Compound & Space group & Method & Computed band gap [eV] \\
\hline
Mg$_4$H$_5$F$_3$ & Imm2, #44 & HSE06@PBE & 5.63 \\